Simulation summary

Ba4Ga4SnSe12 (barium gallium tin selenide) (P-42_1c); r2SCAN+rVV10 and r2SCAN; hole Frohlich coupling: 3.78; hole polaron binding: 80 meV; hole polaron mass: 13 m_e; mean longitudinal polar phonon: 20 meV
GaAlTeS (P3m1); r2SCAN+rVV10 and r2SCAN; hole Frohlich coupling: 0.424; hole polaron binding: 17 meV; mean longitudinal polar phonon: 39 meV
Ba3ZnSi2 (barium zinc silicide) (P2_1/c); r2SCAN meta-GGA; hole Frohlich coupling: 1.56; hole polaron binding: 31 meV; hole polaron mass: 2.2 m_e; mean longitudinal polar phonon: 19 meV
KBa4Bi3O (I4/mcm); r2SCAN+rVV10 and r2SCAN; hole Frohlich coupling: 3.11; hole polaron binding: 56 meV; hole polaron mass: 5.3 m_e; mean longitudinal polar phonon: 17 meV
Si2BP (I-42d); r2SCAN meta-GGA; hole Frohlich coupling: 0.105; hole polaron binding: 8.6 meV; hole polaron mass: 0.35 m_e; mean longitudinal polar phonon: 82 meV
post-aragonite SrCO3; r2SCAN meta-GGA; hole Frohlich coupling: 8.46; mean longitudinal polar phonon: 40 meV
Ca2LaNbO6 (R3); r2SCAN meta-GGA; hole Frohlich coupling: 5.19; hole polaron binding: 411 meV; mean longitudinal polar phonon: 73 meV
Cs3MgH5 (I4/mcm); r2SCAN meta-GGA; hole Frohlich coupling: 3.40; hole polaron binding: 225 meV; hole polaron mass: 1.8 m_e; mean longitudinal polar phonon: 63 meV